We ran r2SCAN+rVV10 with HSE06 band edges on cubic NaCl (110) on top of hexagonal CaP (10-10), coincidence cell 2 and found that its ΔE_v (NaCl relative to CaP) is -4.07 eV and its ΔE_c (NaCl relative to CaP) is 1.59 eV.

When C16H20Mo6N6O22Zn (No. 2) is calculated with r2SCAN+rVV10, the atomic volume is 10 A^3/atom.

We ran r2SCAN+rVV10 on Cl7 Rb1 Sn2 Tl2 (No. 44) and found that its electron m* (∥ c) is 0.90 m0, its electron effective mass along the a axis is 2.3 m0 and its m_e*[010] is 2.4 m0.

When the point defect Sr_{Bi} in Bi6 O20 P4 Sr1 (No. 2) (most favourable growth environment for this defect, position 2i, (x, y, z) = (0.44, 0.79, 0.08)) is calculated with r2SCAN with HSE06 band edges (remark: further charges may be stable), the formation energy in the +1 charge state with the Fermi level at the valence band maximum is 1.15 eV, the formation energy in the 0 charge state with the Fermi level at the valence band maximum is 1.60 eV and the formation energy in the -1 charge state with the Fermi level at the valence band maximum is 2.44 eV.